First-principles data

Within r2SCAN, niobium gallium carbide (space group R3m, no. 160) is found to have a wavelength of the dip in R(λ) of 480 nm and a reflectance R(λ_dip) of 45 %. Within r2SCAN+rVV10, C7H6AgNO2 (space group Pna21, no. 33) is found to have a hole DOS mass mdh of 2.4 m_e, an effective valence band density of states (300 K) of 9.4e+19 per cm³ and an energy separation between the two highest valence bands of 0.00 eV. Co5Ga3Ge2 (space group Cmcm) was studied in r2SCAN, where its Bader volume averaged over Co sites equals 11.8 Å3, its Bader volume averaged over Ga sites equals 13.4 Å3 and its Bader volume averaged over Ge sites equals 14.9 Å3. Within r2SCAN, titanium phosphide (Ti4P3) (space group I-43d, no. 220) is found to have a K0 of 158 GPa. Al2WCN2 (space group R3m) was studied in r2SCAN, where its average volume per atom equals 10 A^3/atom. Within r2SCAN, the 119Sn nuclear gamma resonance (NGR) spectrum of intermetallic NbNi14Sn (space group P4/mmm, no. 123) is found to have an isomer shift at Sn nuclei (CaSnO3 or SnO2 standard) of 1.20 mm/s, a Mössbauer quadrupole splitting of tin of -0.12 mm/s, an electric field gradient (EFG) Vzz at tin nuclei of 1.40 ×10²¹ V/m² and an EFG asymmetry parameter η at the Sn site of 0.66. nickel tantalate (space group P42/mnm, no. 136) (on the r2SCAN+rVV10 structure) was studied in HSE06 (remark: on the structure from r²SCAN+rVV10), where its electronic contribution to the dielectric constant equals 4.80. Within r2SCAN+rVV10, Cs2LaInBr6 (space group P21/c) is found to have a n(Cs 5p) per atom summed over filled states of 6.0, an occupied Cs 5p band centre relative to the VBM of -7.71 eV, a n(La 5d) per atom summed over filled states of 1.7, a n(La 4f) per atom summed over filled states of 0.2, an occupied La 4f band centre relative to the VBM of -1.89 eV and a n(In 5s) per atom summed over filled states of 1.9. Within r2SCAN+DMFT at 600 K with U = 4.3 eV, J = 0.62 eV and a fixed double counting, filled skutterudite LaFe4Sb12 (u: 4.3, j: 0.62, double counting: fixed, bands: r2scan, kelvin: 600) is found to have a minimum of the magnetic-ion character at the VBM and at the CBM (DMFT, 0 if gapless or if the gap is set by a wide band) of 0.00 %. intermetallic Mg3Pt2Sn2 (space group P63/mmc, no. 194) was studied in r2SCAN, where its n(Pt 5d) per atom summed over filled states equals 9.2, its DOS-weighted average of E − EF over occupied Pt 5d states equals -3.78 eV, its n(Sn 5s) per atom summed over filled states equals 1.6, its DOS-weighted average of E − EF over occupied Sn 5s states equals -7.52 eV, its n(Sn 5p) per atom summed over filled states equals 3.0 and its DOS-weighted average of E − EF over occupied Sn 5p states equals -3.22 eV. scandium cobalt iridium boride (ScCo2IrB) (space group P4/mmm, no. 123) was studied in r2SCAN, where its interband part of Im ε(ω) at a photon energy of 0.5 eV equals 23, its interband part of Im ε(ω) at a photon energy of 0.75 eV equals 26, its interband part of Im ε(ω) at a photon energy of 1 eV equals 27, its interband part of Im ε(ω) at a photon energy of 1.25 eV equals 20, its interband part of Im ε(ω) at a photon energy of 1.5 eV equals 24 and its interband part of Im ε(ω) at a photon energy of 2 eV equals 23. Hf3Ti4As4 (space group Immm) was studied in r2SCAN, where its perceptual lightness L* equals 77, its a* equals -1, its yellowness (b*) equals 3 and its C* (CIELAB color) equals 3. Within r2SCAN, Sr3Ge2N2 (space group P21/m) is found to have an average Sr Bader charge of 1.42 e, an average Ge Bader charge of -0.34 e and an average N Bader charge of -1.79 e. intermetallic Sr2MgIr (space group R3m, no. 160) was studied in r2SCAN+rVV10, where its total DOS at the Fermi energy calculated with SOC equals 0.68 per eV per atom. Within HSE06+D3, GeCl2Br2 (space group C2/c, no. 15) (at 6 GPa) is found to have a cell parameter a of 11.02 Å, a cell parameter along the b axis of 4.956 Å, a c of 9.789 Å, a calculated density of 4.187 g/cm³, a mean NN distance of 2.161 Å and a d_min(Cl–first shell) of 2.106 Å. strontium copper cobalt fluoride (SrCuCo2F8) (space group Cmmm, no. 65) was studied in r2SCAN+U, where its energy above the ground-state hull equals 89 meV atom⁻¹ and its calculated density equals 4.34 g/cm³. PrErH2Cl4 (space group P-6m2, no. 187) was studied in r2SCAN+rVV10, where its shortest Er–H distance equals 2.20 Å, its shortest Pr–H distance equals 2.20 Å, its shortest Er–Cl distance equals 2.78 Å and its shortest Pr–Cl distance equals 2.87 Å. orthorhombic BeSiN2(100) on a TiO2(100) (P42/mnm) substrate was studied in r2SCAN+rVV10, where its work of separation (WoS) equals 2.43 J/m2, its minimum distance across the interface d_min equals 1.65 Å and its interfacial dipole shift equals -0.48 eV. Within r2SCAN, yttrium nickel palladium arsenide (Y2Ni3PdAs4) (space group P-4m2, no. 115) is found to have a reflectivity for light of wavelength 450 nm of 48 %, a reflectivity for light of wavelength 550 nm of 50 %, a reflectivity for light of wavelength 633 nm of 49 % and a reflectivity for light of wavelength 650 nm of 49 %. Within r2SCAN shifted to the HSE06 gap, Hg3(PO4)Cl (space group P213, no. 198) is found to have a photon energy at which the direct absorption coefficient reaches 10 μm⁻¹ of 3.76 eV, an absorption coefficient at 589 nm from direct transitions of 0.00 per μm and an ideal solar cell efficiency for a 0.5 μm thick absorber with direct absorption only of 0.5 %. La2Fe2O7 (space group Fd-3m) was studied in r2SCAN+U, where its wavelength of the dip in R(λ) equals 740 nm and its reflectance R(λ_dip) equals 12 %. Within r2SCAN+rVV10, mercury cadmium sulfide (Hg2CdS3) (space group Cmc21, no. 36) is found to have an elastic stiffness C44 of 12.0 GPa, an elastic stiffness C55 of 11.8 GPa and an elastic stiffness C66 of 13.2 GPa. Within r2SCAN, calcium magnesium nitride (Ca6Mg2N) (space group Fm-3m, no. 225) is found to have a perceptual lightness L* of 78, an a* of 1, a yellowness (b*) of 5 and a C* (CIELAB color) of 5. intermetallic Y4CuGa12 (space group Im-3m, no. 229) was studied in r2SCAN, where its enthalpy of formation equals -0.5 eV atom⁻¹.